compound	space group	system	method	remark	result	lab value
cuprite Cu₂O (110) covered by orthorhombic BaPd (010)	-	-	r²SCAN+rVV10	-	shortest distance across 2.40 Å; interface dipole -1.57 eV	-
K2Ga4O7	P-31m	-	r²SCAN+rVV10	-	shear modulus 75 GPa; Young's modulus 192 GPa	-
MgBr₂	No. 166	-	HSE06+D3(BJ)	-	theoretical smallest direct gap 5.630 eV	MgBr2 (P-3m1): band gap 8.2 eV
RbTcF6	Fm-3m	-	PBEsol	-	volume 25.4 Å³/atom	-
Ti₁₀Si₇	No. 162	neutral Si self-interstitial, 34-atom cell	r²SCAN	-	largest shift of a host atom 0.077 Å	-
InGa₂Al₃Sb₆	No. 156	at 1 GPa	r²SCAN+D3(BJ)+SOC	-	volume 29.2 Å³/atom	-
ZnBeTe2	Pmn21	Be vacancy	r²SCAN+rVV10 with HSE06 band edges	further charges may be stable	unpaired electrons (charge -1) 1; unpaired electrons (charge -2) 0.00	-
CdGa₄As₄Se	No. 160	-	HSE06+SOC	-	undoped Seebeck coefficient with scattering by density of states (600 K) -872 μV/K; undoped Seebeck coefficient with scattering by density of states (900 K) -576 μV/K	-